First-principles data

Formula & Symmetry & Functional & Result \\
\hline
HfIrZn$_{2}$ & Pmmn & r²SCAN & volume of the unit cell 123.8 Å³; number of atoms in the cell 8 \\
AgBiMn$_{2}$O$_{6}$ & Imma & PBE & volume of the unit cell 482.8 Å³; number of formula units Z 4; volume per atom 12.07 Å³ \\
CoScO$_{3}$ & R3c & r²SCAN & volume of the unit cell (hexagonal axes, Z = 6) 293.1 Å³ \\
TaVO$_{5}$ & P$\bar{1}$ & PET-MAD-S 1.6 (machine-learned potential) & volume of the unit cell 155.7 Å³; number of atoms in the cell 14 \\